Calculated properties

amorphous Si47Y25Al18Ti10 oxynitride with 36% N by HSE06 hybrid DFT (remark: a learned potential made the glass) → calculated bandgap with tail states 3.372 eV
glassy Si18.2Al14.7Ti2.9O64.2 by HSE06 hybrid DFT (remark: a learned potential made the glass) → calculated bandgap with tail states 4.560 eV
amorphous Si86Ti8Al6 oxynitride with 12% N by r2SCAN meta-GGA (remark: a learned potential made the glass) → calculated bandgap with tail states 2.640 eV
amorphous Si55Y35Ta10 oxynitride with 10% N by HSE06 hybrid DFT (remark: a learned potential made the glass) → calculated bandgap with tail states 4.814 eV
glassy Si27.3Sr7.3Ta3.9O41.2N20.3 by HSE06 hybrid DFT (remark: a learned potential made the glass) → calculated bandgap with tail states 3.812 eV